GaSe8Ti4 in R-3m, #166; r²SCAN; net spin moment: 0.0 μB/atom
Cl4KOOs in C2/m, #12; r2SCAN+rVV10; CBM effective mass: 8.10 m0
MnNiO6Te in P42nm, #102; r2SCAN+U; average self-force constant of Ni: 246 N/m; average self-force constant of Mn: 415 N/m; average self-force constant of Te: 644 N/m; average self-force constant of O: 245 N/m
BeF5K3 in I4/mcm, #140; PBEsol; incompressibility: 33 GPa
AlIrLa in P-62m, #189; SevenNet-l3i5 (machine-learned potential) (remark: without LO-TO splitting); highest phonon wavenumber at q = 0 (without LO–TO splitting): 284 cm^-1
FHIn in C2/m, #12; r2SCAN+rVV10; indium 5s density of states at the Fermi energy per eV per indium atom: 0.045; indium 5p density of states at the Fermi energy per eV per indium atom: 0.12; hydrogen 1s density of states at the Fermi energy per eV per hydrogen atom: 0.002; fluorine 2p density of states at the Fermi energy per eV per fluorine atom: 0.012
Tl3BiSc2Se6 in C2/m; r2SCAN+rVV10; zz component of the Bi electric-field-gradient tensor in its principal axis system: -8.02 ×10²¹ V/m²; Bi-site field-gradient asymmetry parameter: 0.24; unsigned quadrupole coupling constant (QCC) of Bi: 81.8 MHz; highest-frequency Bi NQR line: 13.6 MHz; zz component of the Sc electric-field-gradient tensor in its principal axis system: 0.198 ×10²¹ V/m²; Sc-site field-gradient asymmetry parameter: 0.46
gallium monosulfide in Pnnm, #58, [100] axis strained uniaxially by +1%; SevenNet-l3i5 (machine-learned potential); strain energy: 0.127 meV/atom; uniaxial stress (tension positive): 0.142 GPa
Cr2Zn in Cmme, #67; r²SCAN; crystal density: 6.94 g cm⁻³; E_coh: 2.78 eV atom⁻¹; DOS at EF: 0.209 per eV per atom
Ga3Sc4Sn in Pmm2, #25; r²SCAN; unscreened Drude plasma energy: 3.11 eV; smallest principal Drude plasma energy ħω_p: 2.55 eV; lowest bulk plasmon energy: 14.09 eV; fraction of incident sunlight absorbed by an opaque specimen: 50 %; luminous transmittance of a 10 nm thick film: 33 %; hyperbolic window width: 0.00 eV
Ge4IrLa2Rh3 in P-4m2, #115; r²SCAN; lanthanum 5d density of states at the Fermi energy per eV per lanthanum atom: 0.69; lanthanum 4f density of states at the Fermi energy per eV per lanthanum atom: 0.096; rhodium 4d density of states at the Fermi energy per eV per rhodium atom: 0.46; iridium 5d density of states at the Fermi energy per eV per iridium atom: 0.35; germanium 4s density of states at the Fermi energy per eV per germanium atom: 0.034; germanium 4p density of states at the Fermi energy per eV per germanium atom: 0.24
Ga3Y2Zn in Fmmm, #69; r²SCAN; average Bader volume of Y: 16.5 Å3; average Bader volume of Zn: 19.8 Å3; average Bader volume of Ga: 22.8 Å3